Computed values

Calculations on AgHfPd$_{2}$ (P4/mmm, tetragonal) with TM yield a cell volume V (4 atoms) of 65.75 Å³.

Calculations on Pt$_{7}$Ru (Fm$\bar{3}$m, cubic) with GFN1-xTB (tight binding) yield a cell volume V (Z = 4) of 545.2 Å³.

Calculations on Ag$_{2}$BrCl (Fmm2, orthorhombic) with PET-MAD-S 1.6 (machine-learned potential) yield a volume of the conventional unit cell of 1013 Å³ and a number of atoms in the cell of 32.

Calculations on LiVO$_{3}$ (lithium metavanadate) (C2/c, monoclinic) with r²SCAN+rVV10 yield a conventional cell volume of 396.8 Å³, a number of formula units Z of 8 and a volume per atom of 9.920 Å³.

With HSE06, we obtain for Al$_{2}$GaN$_{4}$Sc (Cm, monoclinic) a cell volume of 148.9 Å³ and a number of formula units Z of 2.

With optB88-vdW, we obtain for SrSi2 (P63mc) a cell volume V (Z = 2) of 146.3 Å³.

With LDA, we obtain for InAl4As4Sb (Imm2) a unit cell volume (20 atoms) of 489.2 Å³.

With MACE-MPA-0 (machine-learned potential), we obtain for O$_{2}$SnZn (P4/nmm, tetragonal) a cell volume V (8 atoms) of 137.8 Å³.

Calculations on NiAl3 (P63/mmc) with PBEsol yield a volume of the unit cell of 113.9 Å³ and a number of formula units Z of 2.

With r²SCAN+rVV10, we obtain for NbMoTe4 (Amm2) a unit cell volume of 317.6 Å³, a number of formula units Z of 2 and a volume per atom of 26.47 Å³.

Calculations on LaYO$_{3}$ (lanthanum yttrium oxide) (C2/m, monoclinic) with LDA yield a unit-cell volume (Z = 4) of 282.2 Å³.

With PBEsol, we obtain for SrZnAs (C2/m) a cell volume of 294.5 Å³ and a number of atoms in the cell of 12.

Calculations on Mg$_{2}$C (dimagnesium carbide) (Fm$\bar{3}$m, cubic) with r²SCAN yield a cell volume V (12 atoms) of 159.4 Å³ and a volume per atom of 13.29 Å³.

With r²SCAN, we obtain for Cr$_{5}$RbS$_{8}$ (C2/m, monoclinic) a volume of the unit cell of 530.9 Å³, a number of atoms in the cell of 28 and a volume per atom of 18.96 Å³.

With revPBE+D3(BJ), we obtain for AgAlSSe (R3m, rhombohedral) a unit cell volume (hexagonal axes, 12 atoms) of 272.1 Å³ and a volume per atom of 22.68 Å³.

With PBEsol, we obtain for Ti6C2O (P42/mnm) a volume of the conventional unit cell (Z = 2) of 225.0 Å³.